V3MgO8 (P21/c, monoclinic); r2SCAN+U; spin-spiral energy gain over the lowest collinear state: 0.0 meV per magnetic atom; departure from collinearity between the closest mutually rotated neighbouring moments in the spiral: 0.00 deg; spin-spiral rotation angle per unit length: 0 ° per nm